Computed values

Q: What does DFT (r2SCAN) give for Al2CoFe [P4/mmm]?
A: The volume is 11.8 Å³/atom.